First-principles data

Calculations on Heusler Ni2HfAl [Fm-3m, no. 225] with DFT-PBEsol yield a unit-cell volume (Z = 4) of 218.4 Å³.

With PET-OMat-S (machine-learned potential), we obtain for TiTaCoRuAl4 [Pmm2] a unit-cell volume (Z = 1) of 122.3 Å³.